[RPBE] IrNiRuSi6 in Imm2, orthorhombic: unit cell volume = 270.2 Å³, number of atoms in the cell = 18
[r2SCAN] Cd4Pt in I4/m, tetragonal: unit cell volume (Z = 2) = 189.5 Å³
[PBEsol] Ba2N2F in C2/c: unit cell volume = 382.6 Å³, number of atoms in the cell = 20, volume per atom = 19.13 Å³
[optB88-vdW] Cs2S2Se2SrZn2 in C2/m, monoclinic: unit cell volume (18 atoms) = 539.0 Å³
[r2SCAN] hcp Cd: unit cell volume (2 atoms) = 43.90 Å³
[PET-MAD-S 1.6 (machine-learned potential)] C6HfNb3Ta2 in P4mm, tetragonal: unit cell volume = 136.7 Å³, number of formula units Z = 1, volume per atom = 11.39 Å³
[PBE] Sn2P in I41/amd: unit cell volume (Z = 4) = 294.7 Å³
[r2SCAN] CuInSTe in R3m: unit cell volume (hexagonal axes, Z = 3) = 311.2 Å³
[PBEsol] CaGeSr in P4/nmm, tetragonal: unit cell volume (6 atoms) = 183.7 Å³, volume per atom = 30.62 Å³
[PET-MAD-S 1.6 (machine-learned potential)] Zn3SSe2 in P31m: unit cell volume = 260.2 Å³, number of formula units Z = 2
[PBEsol] MgCd3S4 in P3m1: unit cell volume = 193.9 Å³, number of atoms in the cell = 8
[PBEsol] ordered K2Sr2As0.5P0.5Bi in I4mm, tetragonal: unit cell volume = 962.8 Å³, number of atoms in the cell = 24
[r2SCAN+rVV10] ordered Mg0.25Cd0.75S0.5Se0.5 in R3m, rhombohedral: unit cell volume (hexagonal axes) = 625.3 Å³, number of atoms in the cell = 24, volume per atom = 26.05 Å³
[r2SCAN+U] CoNi15O32Si8 in C2/m, monoclinic: unit cell volume (Z = 2) = 1048 Å³
[PBE] IrRu in P-3m1, trigonal: unit cell volume = 56.42 Å³, number of formula units Z = 2, volume per atom = 14.10 Å³
[r2SCAN] NiZn2 in P4/mmm, tetragonal: unit cell volume = 43.77 Å³, number of atoms in the cell = 3, volume per atom = 14.59 Å³
[PBEsol] Cu2LaMg2 in I4/mmm, tetragonal: unit cell volume (Z = 2) = 204.5 Å³
[HSE06] Ga6GeLa3Si5 in R3, rhombohedral: unit cell volume (hexagonal axes, 45 atoms) = 988.9 Å³
[PBEsol] HfSSi in P4/nmm, tetragonal: unit cell volume = 97.77 Å³, number of atoms in the cell = 6
[HSEsol] AlSe2Tl in I-4m2, tetragonal: unit cell volume = 202.8 Å³, number of atoms in the cell = 8
[GFN1-xTB (tight binding)] CoAuNi2Si4 in Pm (remark: doubtful: it relaxed to a cell whose proportions differ from the given one's by over 8%): unit cell volume = 113.8 Å³, number of atoms in the cell = 8
[MACE-MPA-0 (machine-learned potential)] Cr3Si4V in R3, rhombohedral: unit cell volume (hexagonal axes, 24 atoms) = 303.5 Å³, volume per atom = 12.64 Å³
[HSE06] RbRa2Ta3O10 in Amm2: unit cell volume (32 atoms) = 476.8 Å³
[SevenNet-l3i5 (machine-learned potential)] CdPb3S3Te in Pmmm, orthorhombic: unit cell volume = 221.3 Å³, number of atoms in the cell = 8